DFT results

[r²SCAN shifted to the HSE06 gap] Sr3Ga3Ge2NbO14 [P321, No. 150]: refractive index at long wavelengths = 1.83, electronic permittivity = 3.33, refractive index at 589 nm = 1.86, birefringence at long wavelengths = 0.064, birefringence at 589 nm = 0.070, Abbe number = 39
[r2SCAN] α-FeSi2/CdSe (000-1) contact: interface energy = 1.63 J/m²
[r²SCAN+rVV10] PuLa3Cs4Te8 [R-3m, No. 166]: other spins edge below the valence band top = 0.40 eV, other spins edge above the conduction band bottom = 0.68 eV
[HSE06+SOC] Ga0.25In0.75As/In0.1875Al0.8125As0.5625Sb0.4375 interface, (001) orientation, at the in-plane lattice constant of Ga0.25In0.75As: electron barrier from the first layer into the second = 1.09 eV, hole barrier from the first layer into the second = 0.0146 eV, calculated first layer's gap = 0.423 eV, calculated second layer's gap = 1.53 eV
[r2SCAN] Al4NiHo [Cmcm, No. 63]: elastic constant (C44) = 57.6 GPa, elastic constant (C55) = 90.7 GPa, elastic constant (C66) = 74.4 GPa
[r2SCAN] FeCoNiIr [Pmmm]: elastic constant (C44) = 141 GPa, elastic constant (C55) = 141 GPa, elastic constant (C66) = 161 GPa
[r²SCAN-L] ordered TiIn0.8Ga0.2 [P4/mmm, No. 123], +3% uniaxial strain along [110], other dimensions held: density of states within about 0.2 eV of the Fermi level = 0.821 states/eV per atom
[r²SCAN+rVV10 with HSE06 band edges] tetragonal MgGeAs2 (100)/tetragonal CaCrO4 (110) heterojunction: valence offset (film less substrate) = 2.45 eV, conduction offset (film less substrate) = 0.407 eV
[r2SCAN] CrNi14Al [P4/mmm]: calculated band gap = 0.0 eV
[r2SCAN] Al9Pd2Ba3 [Immm, No. 71] (remark: metallic, and in good metals electrons carry most of the heat): bulk over shear modulus = 1.42, longitudinal sound speed = 4.91 km/s, transverse sound speed = 2.96 km/s, mean sound speed = 3.27 km/s, Debye temperature = 339 K, minimum lattice thermal conductivity = 0.73 W/(m K)
[r2SCAN] Ca3Ce2ZrN6 [C2/m], at 300 K: cubic forces at classical thermal displacements percent of harmonic = 12, four phonon percent of heat carrying phonons scattering = 7, tunnelling percent of conductivity = 8
[r²SCAN+rVV10] bilayer Ta2AgF12: work of separation = 0.264 J/m², shear stiffness = 20.9 GPa/nm, gap between the layers' outermost nuclei = 0.784 Å
[r2SCAN] Zn2Au2AgCu2 [C2/m, No. 12]: absorption of a small sphere in water (400 to 700 nm) = 25 μm²/μm³, absorption of a small sphere in water (700 to 1350 nm) = 1.2 μm²/μm³
[HSE06] aluminum(III) oxide (Al2O3), diffusion of aluminum-site silicon via aluminum vacancies, corundum, 2- charge state (remark: this method missed its lab check): migration barrier (within the (0 0 1) plane) = 2.39 eV
[r2SCAN] Pt5GeAs [P4/mmm, No. 123]: shear modulus = 19.3 GPa, Young's modulus = 56.2 GPa, Poisson ratio = 0.45, density = 16.7 g/cm³, hydrostatic bulk modulus = 201 GPa, universal anisotropy index = 21
[r2SCAN] Sr2Ir5Si4 [Fmmm]: volume = 18 Å³ per atom
[HSEsol] Ni3Te2Se4 [C2/m], (110) surface, 3.6 Å film: work function = 4.8 eV
[r²SCAN+rVV10] GaY4Te3 [P2/c, No. 13]: ratio of the second-greatest to the greatest of the three principal plasma energies = 0.95, share of sunlight that a flat surface absorbs = 62 %, transmittance of daylight through a film 10 nm thick = 46 %, plasmonic quality −ε1/ε2 at 633 nm = 0.00, reflectance at 633 nm = 36 %, contrast of the reflectance between polarisations at 633 nm = 6 points
[r2SCAN] Pd9Co3Te8 [R32, No. 155]: largest atomic moment = 1.62 μB, magnetisation = 0.00 T, size of the spin polarisation at Fermi level = 0.00 %, lead of parallel spins over the best other order = -87 meV per magnetic atom
[r2SCAN] ordered Na0.8Li0.2H [Immm, No. 71]: mass that the first step gives off as H2 = 3.88 %
[r2SCAN] Ra2YBiO6 [Fm-3m], (311) surface: surface energy = 1.4 J/m²
[r²SCAN+rVV10] Cd2K2Te2S [C2/m, No. 12]: electron density of states mass = 0.29 m_e, effective density of conduction states at 300 K = 4e+18 per cm³, distance to the next conduction band = 0.84 eV, hole mass = 0.81 m_e, hole density of states mass = 2.2 m_e, effective density of valence states at 300 K = 8.2e+19 per cm³
[r²SCAN+U] CoFe3V2(PO4)6 [P1]: bulk modulus = 156 GPa
[r²SCAN+rVV10] a-Sn0.65Si0.25In0.1Ox (remark: a learned potential made the glass): electronic dielectric constant = 3.76, static dielectric constant = 11.4
[r2SCAN] Th8Al12La6CaNaSi12O20 [R-3m, No. 166]: formation energy = -2.2 eV per atom
[r2SCAN] Bi2DyO4Br [P4/mmm, No. 123]: bulk over shear modulus = 1.78, longitudinal sound speed = 3.90 km/s, transverse sound speed = 2.21 km/s, mean sound speed = 2.46 km/s, Debye temperature = 282 K, minimum lattice thermal conductivity = 0.69 W/(m K)
[GFN1-xTB (tight binding)] CaF2-type cobalt disilicide: shear modulus (Hill average) = 44.42 GPa, Young's modulus (Hill average) = 122.8 GPa, elastic constant C11 = 217.6 GPa, elastic constant C12 = 151.1 GPa, elastic constant C44 = 53.90 GPa, Poisson's ratio (Hill average) = 0.382; vs measured: Young's modulus 160 GPa, C11 225 GPa (single crystal, 298 K, ultrasonic), C12 138 GPa (single crystal, 298 K, ultrasonic), C44 84 GPa (single crystal, 298 K, ultrasonic)
[r²SCAN+rVV10] tetragonal HfSiO4 (100) covered by tetragonal Nb3B2 (100) (remark: this method failed a lab check: work of separation): work of separation = 2.01 J/m²
[r2SCAN] Sc3Mg2Pd3 [P63/mcm]: reflectance (450 nm) = 45 %, reflectance (550 nm) = 59 %, reflectance (633 nm) = 64 %, reflectance (650 nm) = 65 %
[r²SCAN+U] Mo3Mn2O8 [P63mc, No. 186]: calculated least direct gap = 1.98 eV
[PBEsol+DMFT at 600 K with a fixed double counting, paramagnetic] Ba2V3CrAs4 [P42/mcm], double counting: fixed, bands: pbesol, kelvin: 600: paramagnet's gap by DMFT = 0.0 eV, paramagnet's largest lasting local moment along one axis by DMFT = 3.26 μB, largest instantaneous local moment along one axis by DMFT = 3.59 μB
[optB86b-vdW] CuRu2Mo [I4/mmm, No. 139]: formation energy = 0.2 eV per atom